{"formula": "Ba₉Ge₄O", "sg": "I4/m", "xc": "r²SCAN+SOC", "remark": "The undoped crystal's own electrons and holes change the coefficient by 10 μV/K or more up to 10¹⁸ per cm³ at 300 K, up to 10²⁰ at 600 K and up to 10²⁰ at 900 K, and the second set's often at heavier doping and lower temperature too. Those values, of which some even have their sign reversed, hang on the gap, and on giving electrons and holes the same relaxation time. r2SCAN usually makes a gap too narrow. HSE06 gives these bands a gap of 0.39 eV", "intrinsic S at 300 K [μV/K]": -335, "intrinsic S at 600 K [μV/K]": -214, "intrinsic S at 900 K [μV/K]": -159}
{"formula": "GaCrWO₆", "sg": "P4₂nm", "xc": "r²SCAN+U", "remark": "without LO-TO splitting", "highest Γ-point phonon frequency [cm⁻¹]": 865}
{"formula": "TaMo₁₅", "sg": "Pm3̄m", "case": "under biaxial strain of +1.5% in the (001) plane", "xc": "SevenNet-0 (machine-learned potential)", "strain-induced change in total energy [meV/atom]": 4.914, "average in-plane normal stress (+ tensile, − compressive) [GPa]": 3.296}
{"formula": "Hf₃NbFe₈", "sg": "R3m", "xc": "r2SCAN meta-GGA", "bulk resistivity times mean free path along the axis where the product is largest [×10⁻¹⁶ Ω m²]": 16.6, "spin polarization of the current [%]": 9}
{"formula": "MgCd₄Te₅", "sg": "I4̄m2", "xc": "HSE06+SOC", "undoped Seebeck coefficient α at 900 K (scattering rate ∝ DOS) [μV/K]": -873}
{"formula": "Sr₂YCoO₆", "sg": "I4/mmm", "xc": "r²SCAN+U", "AFM ordering temperature (TN) [K]": 34, "magnetic transition temperature from mean-field theory (MFT) [K]": 44, "θCW [K]": -45, "magnon bandwidth [meV]": 12, "maximum magnon velocity [km/s]": 7.2, "slowest magnon speed [km/s]": 4.9}
{"formula": "K₂Sn(OH)₆", "sg": "R3̄", "xc": "r2SCAN meta-GGA", "one-dimensional rms displacement of K atoms at 0 K [Å]": 0.062, "one-dimensional rms displacement of Sn atoms at 0 K [Å]": 0.037, "one-dimensional rms displacement of O atoms at 0 K [Å]": 0.067, "one-dimensional rms displacement of H atoms at 0 K [Å]": 0.130}
{"formula": "TiRhIn₅", "sg": "P4/mmm", "xc": "r2SCAN meta-GGA", "remark": "metallic, and in good metals electrons carry most of the heat", "Pugh's ratio B/G": 2.46, "longitudinal wave speed cL [km/s]": 4.06, "shear wave velocity [km/s]": 2.08, "average elastic wave velocity vm [km/s]": 2.33, "θD [K]": 252, "minimal lattice thermal conductivity (k_min) [W/(m K)]": 0.60}